Simulation summary

rhombohedral Sc₅Zr₂TiN₈ (R3̄m) / r²SCAN / elastic shear modulus: 176 GPa / Young's modulus E: 422 GPa
rhombohedral CaLa₂Ni₃Pt₆ (R3̄m) / r²SCAN / elastic shear modulus: 58.2 GPa / Young's modulus E: 155 GPa / ν: 0.33 / mass density: 12.9 g/cc / bulk modulus: 153 GPa / universal anisotropy index A^U: 0.23
Sr(OH)2 (Pnma) / r²SCAN / elastic shear modulus: 24 GPa / Young's modulus E: 60 GPa
Li2MoO3(TeO3) (P21/c) / r²SCAN / elastic shear modulus: 31.4 GPa / Young's modulus E: 79.0 GPa / ν: 0.26 / mass density: 4.53 g/cc / bulk modulus: 53.2 GPa / universal anisotropy index A^U: 0.69 [experimental value: density = 4.548 g/cm³ (X-ray density, X-ray structure determination)]